| Formula | Symmetry | Functional | Remark | Net moment [μB/formula unit] |
|---|---|---|---|---|
| RbPbIO6 | P6322 | r2SCANh | - | 0.00 |
| CsHgCl | P63/mmc | r2SCAN | - | 0.00 |
| HfTiV<sub>2</sub>O<sub>8</sub> | P2 | PBEsol | another spin order may be lower | 2.00 |
| AgVF4 | P21/c | r2SCAN+U | - | 2.00 |
| HoOsB<sub>2</sub> | Pnma | r2SCAN | 4f moments left out | 0.00 |
| Fe<sub>2</sub>Cr<sub>3</sub>O<sub>8</sub> | C2/m | HSE06 | - | 2.00 |
| Ti<sub>4</sub>Cu<sub>2</sub>In<sub>5</sub> | I4/mmm | r2SCAN | - | 0.00 |
| LaCoSi | P4/nmm | r2SCAN | - | 0.38 |
| U2Co2Sn | P4/mbm | PBEsol | - | 1.24 |
| ErSeI | Pmmn | rVV10 | not the ground state | 2.92 |
| Zr<sub>4</sub>Ir | I4/m | BEEF-vdW | - | 0.00 |
| Na2BaFeH6 | F-43m | r2SCAN | - | 0.00 |
| Ba<sub>2</sub>TbNbO<sub>6</sub> | I4/m | r2SCAN | other calculations of this phase find no net moment | 6.0 |
| Ni<sub>2</sub>SiO<sub>4</sub> | Fd-3m | LDA | other calculations of this phase find no net moment | 4.00 |
| Mo<sub>6</sub>NiSe<sub>8</sub> | R-3 | optB88-vdW | - | 0.01 |
| CsPbO(CO<sub>3</sub>) | Pm | r2SCAN | - | 0.00 |
| BiAsO<sub>3</sub> | P2<sub>1</sub>/c | r2SCAN+D4 | - | 0.00 |
| BiRuSe | P2<sub>1</sub>/c | r2SCAN | - | 0.00 |
| FeGa<sub>2</sub>Ge | P4<sub>2</sub>/mnm | r2SCAN | - | 1.0 |
| Hf<sub>2</sub>Zr<sub>2</sub>C<sub>3</sub>O | C2/m | r2SCAN | - | 0.00 |
| lacunar spinel Mo<sub>4</sub>GaS<sub>8</sub> | F-43m | PBEsol | - | 0.62 |
| BaAgP<sub>3</sub> | R-3m | LDA | - | 0.00 |
| AuSbTe | Pca2<sub>1</sub> | r2SCAN | - | 0.00 |
| La<sub>3</sub>ScGe<sub>3</sub> | Pbam | r2SCAN | the magnetic order is undecided | 0.70 |
| Li<sub>2</sub>SrGeO<sub>4</sub> | Pc | HSE06 | - | 0.00 |
| In<sub>12</sub>TaSb<sub>3</sub>O<sub>28</sub> | C2/m | HSE06 | - | 0.00 |
| PtCo<sub>5</sub>Si<sub>3</sub> | Amm2 | r2SCAN | another spin order may be lower | 5.34 |
| La<sub>12</sub>Co<sub>5</sub>In | Immm | r2SCAN | - | 0.68 |
| PbSnO<sub>3</sub> | R3c | r2SCAN | - | 0.00 |
| TiNiCo<sub>2</sub> | P4/mmm | rMS-RPBEl | - | 1.80 |
| TaNbRuCo<sub>3</sub> | R3m | r2SCAN | another spin order may be lower | 5.03 |
| EuPd2Si2 | I4/mmm | r2SCAN | in its own antiferromagnetic order | 0.00 |